{"formula": "barium nitride BaN", "sg": "#12", "xc": "r2SCAN+rVV10", "remark": "without LO-TO splitting", "highest Γ-point phonon frequency [1/cm]": 1493}
{"formula": "titanium bismuth phosphide Ti6Bi2P", "sg": "#189", "case": "(10-10)-oriented surface, 6.3 Å thin film", "xc": "AM05", "remark": "doubtful: it includes the strain energy of another functional's geometry", "surface formation energy [J/m²]": 1.3}